DFT results

compound, space group, method, G [GPa], tensile modulus [GPa], lateral contraction ratio ν, D_calc [g/cc], K [GPa], universal anisotropy
SrMnAsF, "P4/nmm, #129", DFT-r2SCAN, 36.3, 90.0, 0.24, 5.06, 57.6, 0.28
BaCuCrTe3, "P21/m, #11", r²SCAN+rVV10, 22.8, 57.8, 0.27, 6.25, 39.7, 1.9